DFT results

AcCuO2 (R-3m, no. 166) by r²SCAN+rVV10 → unit cell volume (hexagonal axes, 12 atoms) 234.8 Å³
C18H21O6P (P1, no. 1) by r²SCAN+rVV10 → unit cell volume (46 atoms) 424.6 Å³
Lu3Ge2F17 (P-1, no. 2) by r²SCAN → unit cell volume 604.1 Å³, number of atoms in the cell 44
La3CuGa2 (P4/mmm, no. 123) by HSE06 → unit cell volume (Z = 1) 157.9 Å³
W2TaAl (P4_2/mmc, no. 131) by r²SCAN → unit cell volume 127.5 Å³, number of atoms in the cell 8, volume per atom 15.94 Å³
rock-salt TlBr (Fm-3m) by PET-MAD-S 1.6 (machine-learned potential) → unit cell volume (Z = 4) 297.7 Å³
InBi (F-43m) by LDA → unit cell volume (8 atoms) 296.0 Å³
Mg3S2Se (Cm, no. 8) by TM → unit cell volume (24 atoms) 563.7 Å³, volume per atom 23.49 Å³
half-Heusler LiMgP (F-43m, no. 216) by r²SCAN → unit cell volume 214.8 Å³, number of formula units Z 4
NiAs-type TiSe by LDA → unit cell volume 64.69 Å³, number of formula units Z 2
Y2BiSb (R-3m, no. 166) by r²SCAN → unit cell volume (hexagonal axes) 368.9 Å³, number of atoms in the cell 12, volume per atom 30.74 Å³
Fe3Co5 (Amm2, no. 38) by MEAM (force field) → unit cell volume (16 atoms) 182.6 Å³
NiAs-type MgO by rigid-ion Morse (force field) → unit cell volume 38.99 Å³, number of formula units Z 2
Hf4PtZn (C2/m) by LDA → unit cell volume 219.9 Å³, number of formula units Z 2, volume per atom 18.32 Å³
Cu2Ti3TeP6O24 (R3, no. 146) by PET-MAD-S 1.6+D3(BJ) (machine-learned potential) → unit cell volume (hexagonal axes, Z = 3) 1361 Å³, volume per atom 12.60 Å³
bcc Fe (Im-3m, no. 229) by LDA → unit cell volume (2 atoms) 20.87 Å³
Sc3Pd4Ag (R-3m, no. 166) by r²SCAN → unit cell volume (hexagonal axes, Z = 3) 413.5 Å³
Ba2SrIn2O6 (I4/mmm, no. 139) by r²SCAN → unit cell volume (Z = 2) 365.0 Å³, volume per atom 16.59 Å³
AgCoCl3 (Cmc2_1, no. 36) by PET-OMat-S+D3(BJ) (machine-learned potential) → unit cell volume 467.5 Å³, number of atoms in the cell 20
K2Ag2ThS4 (C2/m, no. 12) by SevenNet-l3i5 (machine-learned potential) → unit cell volume (18 atoms) 462.2 Å³
Mn2NiBe (P4mm, no. 99) by r²SCAN+rVV10 → unit cell volume 135.1 Å³, number of formula units Z 3
BaCaZr2O6 (P4/mmm, no. 123) by PBEsol → unit cell volume 142.0 Å³, number of formula units Z 1
NbSnS2 (P63/mmc) by PBEsol → unit cell volume (8 atoms) 162.7 Å³, volume per atom 20.34 Å³
Pb5SnS4Se2 (P-3m1, no. 164) by SevenNet-l3i5 (machine-learned potential) → unit cell volume 332.5 Å³, number of formula units Z 1